Computed values

With r2SCAN+rVV10, we obtain for AgBi$_2$SnSe$_5$ (Cmc2$_1$, #36) a hull distance of 90 meV atom⁻¹, an energy of cohesion of 3.12 eV/atom, a density of states at the Fermi level of 0.25 per eV per atom, a Sommerfeld parameter γ from the bare DOS at E$_F$ of 5.22 mJ/(mol K²), a mass density of 7.10 g/cm3 and a heat of formation with spin-orbit effects included of -0.260 eV/atom.
With r²SCAN, we obtain for MgRhAuIn (P4mm, #99) a hull distance of 92 meV atom⁻¹, an energy of cohesion of 3.71 eV/atom, a density of states at the Fermi level of 0.34 per eV per atom, a Sommerfeld parameter γ from the bare DOS at E$_F$ of 3.16 mJ/(mol K²), a mass density of 10.7 g/cm3 and a heat of formation with spin-orbit effects included of -0.472 eV/atom.
Calculations on Pb$_2$ZrO$_5$ (P2$_1$/c, #14) with PET-MAD, harmonic, on a structure that the potential relaxed and DFT didn't yield a first phononic band gap edge ratio from a machine-learned interatomic potential (upper/lower, 1 when there is no gap) of 1.03, a zero-point energy from a machine-learned potential of 53.2 meV atom⁻¹ and a vibrational entropy at 298 K by a learned potential of 201.6 J/(mol K).
Experiment gives MgTe (phase not stated) a standard entropy of 74.48 J/(mol K) (298.15 K). Calculations on magnesium telluride (MgTe) (F-43m, #216) with r²SCAN yield a mean linear thermal expansivity at 300 K of 5.600 ppm/°C, an average Grüneisen parameter at 300 K of 0.550, a C$_p$(300 K) of 47.02 J/(mol K) and a standard entropy at 298.15 K of 75.48 J/(mol K).